Formula & Symmetry & Functional & Result \\
\hline
Y$_6$SbO$_{12}$ & R-3 & DFT-r2SCAN & conventional cell volume (hexagonal axes, Z = 3) 773.5 Å³; volume per atom 13.57 Å³ \\
orthorhombic perovskite SZO & Pnma & rVV10 & volume of the unit cell 284.8 Å³; number of formula units Z 4; volume per atom 14.24 Å³ \\
Ba$_2$Nd$_2$Cu$_2$Ti$_2$O$_{11}$ & P4/mmm & r2SCAN+U & unit-cell volume (19 atoms) 242.2 Å³ \\
ZrTiO$_4$ (zirconium titanate) & I4$_1$md & rigid-ion Morse (force field) & unit cell volume 280.8 Å³; number of atoms in the cell 24 \\
Ti$_2$TaPb & P4/mmm & DFT-r2SCAN & volume of the unit cell (4 atoms) 74.84 Å³ \\
Be2Rh3Tb & P6/mmm & DFT-r2SCAN & volume of the conventional unit cell (6 atoms) 84.18 Å³ \\
OsPt$_4$ & R-3m & optB86b-vdW & cell volume (hexagonal axes, Z = 3) 226.5 Å³; volume per atom 15.10 Å³ \\
SiGe & Pmna & DFT-PBEsol & unit cell volume (8 atoms) 170.6 Å³ \\